First-principles data

Ti8O13 in R-3, no. 148 by HSE06 → cell volume per atom 11.9 A^3/atom